| Formula | Symmetry | System | Method | Remark | Result |
|---|---|---|---|---|---|
| SmKP2S6 | P2_1 | at 600 K | r2SCAN meta-GGA | - | frequency at which the normalised accumulated lattice thermal conductivity for 100 nm crystallites reaches 50% 32 cm-1; frequency at which the normalised accumulated lattice thermal conductivity for 100 nm crystallites reaches 90% 66 cm-1 |
| AlGaZnTe4 | I-4 | at 600 K | r2SCAN+rVV10 | - | frequency at which the normalised accumulated lattice thermal conductivity for 100 nm crystallites reaches 50% 40 cm-1; frequency at which the normalised accumulated lattice thermal conductivity for 100 nm crystallites reaches 90% 74 cm-1 |
| C24H42As2Cl2Pt | P-1 | - | r2SCAN+rVV10 | - | E_hull 136 meV/atom; cohesive energy 4.30 eV per atom; density 1.88 g cm⁻³; heat of formation with spin-orbit effects included -0.106 eV per atom |
| FeHf2B2 | P4/mbm | - | r2SCAN meta-GGA | - | density of electronic states at εF 0.32 per eV per atom |
| BiITe/molybdenum diselenide vdW heterojunction | - | - | HSE06 with r2SCAN's spin-orbit shift | - | calculated band gap of the bottom layer 1.79 eV |
| lanthanum scandate (001) on yttrium scandate (001), lattice match 2 | - | - | r2SCAN+rVV10 | - | interfacial work of separation 3.20 J/m^2; shortest nearest-neighbor distance across the interface 2.08 Å; dipole-induced potential shift at the interface -0.133 eV |
| crystalline Y on amorphous HfO2 | - | - | r2SCAN meta-GGA | a learned potential made the glass | work function Φ of the detached electrode 3.195 eV; unrelaxed interfacial separation energy per unit area 4.195 J/m^2 |
| Mn5Ba6O15 | R32 | - | r2SCAN+U | - | K/μ 2.08; longitudinal sound velocity 5.39 km s⁻¹; transverse acoustic velocity 2.91 km s⁻¹; average speed of sound 3.25 km s⁻¹; Debye temperature (ΘD) 397 K; minimum lattice thermal conductivity κ_min 1.0 W/mK |
| vanadium monosulfide(110) surface | Pnma | 8.3 Å film | vdW-DF-cx | - | work function Φ 4.24 eV |
| Ta2Sr4O9 | P6_3/m | - | r2SCAN meta-GGA | - | strongest IR peak position 651 cm-1; intensity of the strongest IR band 3681 km/mol; ΣI_IR 11179 km/mol; maximum polar-mode LO frequency ωLO 802 cm-1 |
| RuScYO6 | P-31c | - | r2SCAN meta-GGA | - | electric field gradient Vzz at Ru 5.44 ×10²¹ V/m²; electric field gradient asymmetry η at the ruthenium nucleus 0.00; Ru NQCC (absolute value) 60.5 MHz; highest NQR transition frequency for Ru 18.1 MHz; electric field gradient Vzz at O 4.72 ×10²¹ V/m²; electric field gradient asymmetry η at the oxygen nucleus 0.46 |
| V2TiCr2O10 | P2_1/c | - | r2SCAN+U | - | average volume per atom 11.2 A^3/atom |